Calculated properties

Crystal & Symmetry & Method & R at λ = 450 nm [%] & R at λ = 550 nm [%] & R at λ = 633 nm [%] & R at λ = 650 nm [%] \\
\hline
ZnP₃ & Pmmn & r2SCAN & 34 & 28 & 42 & 44 \\
MgRh₆As₄ & P6̄m2 & r2SCAN & 50 & 47 & 47 & 48 \\
ScPt₇Ge₂ & I4/mmm & r2SCAN & 60 & 58 & 57 & 57 \\
AuAsTe & Ima2 & r²SCAN+rVV10 & 55 & 49 & 51 & 52 \\